First-principles data

LaFe2Ge2 in I4/mmm was studied in MACE-MPA-0 (machine-learned potential), where its min. optical phonon freq. at Γ (imag. as negative) equals 83.96 cm-1.